Meep, on r²SCAN predicts that NaZn3Ga2 (P6/mmm) has a wire grid polarizer contrast ratio at 365 nm of 28.4 dB and a wire-grid transmission for the passed polarisation at 365 nm of 75 %.
Meep, on r²SCAN predicts that Mn2TiS4 (Cm, monoclinic) has a wire grid polarizer contrast ratio at 365 nm of 19.7 dB and a wire-grid transmission for the passed polarisation at 365 nm of 69 %.